a film of monoclinic BiVO₄ (010) on monoclinic TiS₃ (001) was studied in r2SCAN+rVV10, where its ideal work of separation equals 0.31 J m⁻², its shortest nearest-neighbour distance across the interface equals 2.93 angstrom and its potential step due to the interface dipole equals 0.23 eV.